Computed values

DFT (r2SCAN) gives GaAlS₃ (#9) an E_hull of 10 meV per atom, a crystal binding energy relative to isolated atoms of 4.08 eV/atom and a density of 2.92 g/cm^3.

r2SCAN+rVV10 gives ErTmH₂I₄ (#187) (remark: 4f levels left out) an E_hull of 0.0 meV per atom, a density of 6.83 g/cm^3 and a formation enthalpy with spin-orbit coupling of -1.346 eV/atom.

r2SCAN+rVV10 gives C₁₄H₁₀N₆O₄Zn (#9) an E_hull of 236 meV per atom, a crystal binding energy relative to isolated atoms of 5.17 eV/atom and a density of 1.72 g/cm^3.

r2SCAN+rVV10 gives KNa₂GdBr₆ (#146) an E_hull of 33 meV per atom, a crystal binding energy relative to isolated atoms of 3.59 eV/atom and a density of 3.70 g/cm^3.